Calculated properties

According to DFT (LDA), ilmenite AgSbO3 in R-3 (remark: doubtful: it relaxed to a cell whose proportions differ from the given one's by over 8%) has a conventional cell volume (hexagonal axes) of 395.2 Å³ and a number of atoms in the cell of 30. According to DFT-PBE, NiTiSi₄ in R3̄m has a conventional cell volume (hexagonal axes, Z = 3) of 269.6 Å³. At the DFT-r2SCAN level, NaAg2GaF6 in P21/c shows a conventional cell volume of 258.4 Å³ and a number of atoms in the cell of 20. At the CHGNet 0.3.0 (machine-learned potential) level, Nb in Im-3m shows a conventional cell volume of 36.93 Å³ and a number of atoms in the cell of 2. At the DFT-PBE level, Nb₂HfPb₃O₉ in Cmmm shows a conventional cell volume of 415.4 Å³ and a number of formula units Z of 2. According to SevenNet-l3i5 (machine-learned potential), NbAs in I41md has a conventional cell volume of 142.8 Å³, a number of formula units Z of 4 and a volume per atom of 17.85 Å³. At the DFT-r2SCAN level, ordered Hf₀.₂₅Zr₀.₇₅Al₂ in P3m1 shows a conventional cell volume (12 atoms) of 209.4 Å³. According to HSE03, GaCu₈Ca₄GeAs₆ in I4̄2m has a conventional cell volume of 710.4 Å³, a number of formula units Z of 2 and a volume per atom of 17.76 Å³. At the DFT-r2SCAN level, RhCo₂Ti in P4/mmm shows a conventional cell volume of 50.88 Å³ and a number of atoms in the cell of 4. According to MACE-MPA-0 (machine-learned potential), CdHg2ZnTe4 in Pmm2 has a conventional cell volume of 280.2 Å³, a number of atoms in the cell of 8 and a volume per atom of 35.02 Å³. According to r²SCAN+rVV10, Sc3Se5 in C2/m has a conventional cell volume of 760.0 Å³ and a number of formula units Z of 4. According to SCAN+rVV10, AlKTe₂ in Cccm has a conventional cell volume of 557.9 Å³ and a number of atoms in the cell of 16.